Calculated properties

Crystal; Symmetry; Method; Remark; Result
Ta2Si5C7; R3m; DFT (PBEsol); -; "unit-cell volume (hexagonal axes) 479.2 Å³; number of formula units Z 3"
Sr2LaRuO6; No. 148; DFT (PBE); -; "unit-cell volume (hexagonal axes, 30 atoms) 452.8 Å³; volume per atom 15.09 Å³"
cubic perovskite CsHgF3; No. 221; r²SCAN+rVV10; -; unit-cell volume (Z = 1) 94.75 Å³
CaLu2Au3; No. 123; r2SCAN meta-GGA; -; "unit-cell volume 133.4 Å³; number of formula units Z 1"
Hf4SiB7; No. 187; r2SCAN meta-GGA; -; unit-cell volume (12 atoms) 127.0 Å³
LiNiPd2; No. 123; r2SCAN meta-GGA; -; "unit-cell volume (Z = 1) 52.40 Å³; volume per atom 13.10 Å³"
TiCrCN; R3m; DFT (PBEsol); not the ground state; unit-cell volume (hexagonal axes, Z = 3) 107.3 Å³
InCrGaF6; C2; HSE06 hybrid DFT; -; "unit-cell volume 310.1 Å³; number of atoms in the cell 18; volume per atom 17.23 Å³"
MgAg4Ga3; No. 12; r2SCAN meta-GGA; -; "unit-cell volume 276.5 Å³; number of atoms in the cell 16"
Cd3S2Se; No. 9; DFT (PBEsol); doubtful: two programs disagree under PBEsol; "unit-cell volume (Z = 4) 621.6 Å³; volume per atom 25.90 Å³"
Ni2Li; No. 164; r²SCAN+rVV10; -; unit-cell volume (Z = 1) 32.72 Å³
SrLa2Zn3; No. 123; PET-MAD-S 1.6 (machine-learned potential); -; unit-cell volume (6 atoms) 163.7 Å³
LiEuPSe4; No. 40; vdW-DF2; -; "unit-cell volume 792.4 Å³; number of atoms in the cell 28; volume per atom 28.30 Å³"
NdHI2; No. 194; rVV10; -; unit-cell volume (8 atoms) 229.8 Å³
MgSeO4; No. 63; r2SCAN meta-GGA; -; unit-cell volume (24 atoms) 290.2 Å³
NbCu; No. 166; DFT (PBEsol); -; "unit-cell volume (hexagonal axes) 89.16 Å³; number of formula units Z 3; volume per atom 14.86 Å³"